Computed values

| Formula | Space group | Method | Result |
|---|---|---|---|
| Na3AuBr4 | I4/mmm | DFT (PBE) | unit cell volume (16 atoms) 426.7 Å³ |
| γ-H4NI | - | BEEF-vdW | unit cell volume 183.1 Å³; number of formula units Z 2 |
| AlMn2C | P6_3/mmc | r2SCAN meta-GGA | unit cell volume (Z = 2) 90.32 Å³; volume per atom 11.29 Å³ |
| Ni3Pt2Fe3 | P-4m2 | r2SCAN meta-GGA | unit cell volume (Z = 1) 99.86 Å³ |
| Al3As2PO12 | C2 | MACE-MPA-0+D3(BJ) (machine-learned potential) | unit cell volume (Z = 2) 490.4 Å³ |
| VTi4CN4 | R3m | PET-OMat-S (machine-learned potential) | unit cell volume (hexagonal axes) 286.3 Å³; number of atoms in the cell 30 |
| TiSi | Pm-3m | DFT (PBE) | unit cell volume 30.18 Å³; number of atoms in the cell 2 |
| Zn3PbSe4 | Pm-3m | DFT (PBEsol) | unit cell volume 167.6 Å³; number of atoms in the cell 8 |
| WPtSrO6 | P312 | r2SCAN meta-GGA | unit cell volume 127.3 Å³; number of atoms in the cell 9 |
| SnGaAg4Au4 | C2 | HSE06 hybrid DFT | unit cell volume (20 atoms) 360.3 Å³ |
| GaInBSb3 | Imm2 | DFT (PBEsol) | unit cell volume (12 atoms) 317.2 Å³ |
| ordered Sc0.5Ga0.5N | P3m1 | r2SCAN meta-GGA | unit cell volume 46.80 Å³; number of atoms in the cell 4; volume per atom 11.70 Å³ |